| crystal | space group | theory | remark | result |
|---|---|---|---|---|
| PdNa<sub>32</sub>O<sub>15</sub> | Im-3m | DFT-r2SCAN | - | cell volume V 1390 Å³; number of atoms in the cell 96 |
| HfTiMn3Si | P63mc | DFT-r2SCAN | - | cell volume V (12 atoms) 172.2 Å³ |
| beta-MgPd3 | Pm-3m | PET-MAD-S 1.6 (machine-learned potential) | - | cell volume V 60.63 Å³; number of atoms in the cell 4 |
| SbFeO<sub>3</sub> | P4mm | PET-OMat-S (machine-learned potential) | not the ground state | cell volume V 67.31 Å³; number of formula units Z 1 |
| Os<sub>2</sub>CaGe<sub>2</sub> | I4/mmm | DFT-r2SCAN | - | cell volume V (Z = 2) 180.6 Å³; volume per atom 18.06 Å³ |
| potassium lead hexanitronickelate(II) (K<sub>2</sub>PbNi(NO<sub>2</sub>)<sub>6</sub>) | Fm-3 | r²SCAN+U | - | cell volume V 1179 Å³; number of atoms in the cell 88 |
| AuRhV<sub>6</sub> | Pm-3 | DFT-r2SCAN | - | cell volume V 111.0 Å³; number of atoms in the cell 8 |
| PtRhRu<sub>2</sub> | Pmma | DFT-r2SCAN | - | cell volume V 111.9 Å³; number of formula units Z 2; volume per atom 13.99 Å³ |